Calculations on Ti-site Al in TiSnO4 (space group Cm) (site 2a: 0 0 0) with DD-RSH-CAM yield a transition level ε(+/0) measured from the VBM of 1.36 eV, a transition level ε(+/0) measured down from the CBM of 3.49 eV, a transition level ε(0/-) measured from the VBM of 1.63 eV and a transition level ε(0/-) measured down from the CBM of 3.22 eV.
Calculations on WCuIrRh (space group I-4m2) with LDA yield a calculated energy band gap of 0.0 eV.
With r2SCAN, we obtain for La2ZnO4 (space group C2/m) a La 5d electron count per atom (filled states) of 1.2, a VBM-referenced center of mass of the occupied La 5d partial DOS of -1.98 eV, a La 4f electron count per atom (filled states) of 0.2, a VBM-referenced center of mass of the occupied La 4f partial DOS of -1.05 eV, a Zn 3d electron count per atom (filled states) of 9.9 and a VBM-referenced center of mass of the occupied Zn 3d partial DOS of -5.11 eV.
With r2SCAN with HSE06 band edges, we obtain for a Sr vacancy in SrAgP (space group P63/mmc) (at the allowed chemical potentials that minimize its formation energy) a formation energy (E_F = E_g/2) of 0.34 eV.
Calculations on Ba2CuF6 (space group Cmce) with r2SCAN yield a Bader partial charge averaged over Ba sites of 1.73 e, a Bader partial charge averaged over Cu sites of 1.36 e and a Bader partial charge averaged over F sites of -0.80 e.
Calculations on a sheet of Mo2VSe5Te (space group Cm) (1 layer) with rVV10 yield a cleavage energy E_cl of 0.5 J/m^2.
Calculations on FeAu2In (space group Pmmm) (under uniaxial strain of -1.5% in the [100] direction) with PBEsol yield a calculated energy band gap of 0.0 eV.
Calculations on claudetite II (arsenic trioxide) with r2SCAN+rVV10 yield a max. phonon frequency of 838 cm⁻¹, a highest LO phonon frequency at Γ of 838 cm⁻¹, a phonon band center of 355 cm⁻¹, an equivalent Debye temperature for the first phonon frequency moment of 681 K, a largest phonon DOS gap of 92 cm⁻¹ and a ZPVE of 66.0 meV/atom. As measured, As2O3 (phase not stated) has a Debye temperature of 140 K (calorimetric, Debye fit near T = 0.3 theta).
With rev-vdW-DF2, we obtain for ordered TaSe0.75S1.25 (space group Cm) (ordered, space group Cm, 50% unlike pairs) a density of states within about 0.4 eV of the Fermi energy of 0.462 states/eV per atom.
With r2SCAN shifted to the HSE06 gap, we obtain for RbV3O8 (space group P21/m) a refractive index n for 589 nm light polarised at 8° to the c axis of 2.09, a RI at 589 nm (along b) of 2.27 and a refractive index at 589 nm for light polarized almost perpendicular to the bc plane of 2.30.
With HSE06 + SOC, we obtain for holes in InGa3As4 (space group P-43m) a Seebeck coefficient (1e+18 cm⁻³ doping, 900 K) of 602 μV K⁻¹, a Seebeck coefficient (1e+19 cm⁻³ doping, 900 K) of 422 μV K⁻¹, a Seebeck coefficient (1e+20 cm⁻³ doping, 900 K) of 237 μV K⁻¹ and a Seebeck coefficient (1e+21 cm⁻³ doping, 900 K) of 100 μV K⁻¹.
With r2SCAN, we obtain for MgAg4Zn2Ga2 (space group C2/m) a ρ × λ (worst axis) of 15.1 ×10⁻¹⁶ Ω m².
Calculations on Cs4BiSbCl12 (space group I41/amd) with r2SCAN+rVV10 shifted to the HSE06 gap yield a calculated optical absorption onset relative to E_g of 0.07 eV, an absorption threshold for vertical transitions at α = 10 μm⁻¹ of 1.62 eV, an α_direct at λ = 589 nm of 0.028 per μm and a photovoltaic efficiency limit of a 0.5 μm film from direct optical transitions of 21.3 %.
Calculations on Y3PtN (space group Cmcm) with r2SCAN yield a total spin magnetization with SOC of 0.31 μB per formula unit.
With PET-OMat-S (machine-learned potential), we obtain for BeZn2CdTe4 (space group P-42m) (lattice parameters set to BeMgZn2Te4 values) (remark: without LO-TO splitting) a highest Γ-point phonon frequency of 407 cm⁻¹.
With r2SCAN, we obtain for CaRhIrGa2 (space group I-4m2) a mean Ca Bader volume of 13.6 Å^3, a mean Rh Bader volume of 20.8 Å^3, a mean Ir Bader volume of 24.2 Å^3 and a mean Ga Bader volume of 16.1 Å^3.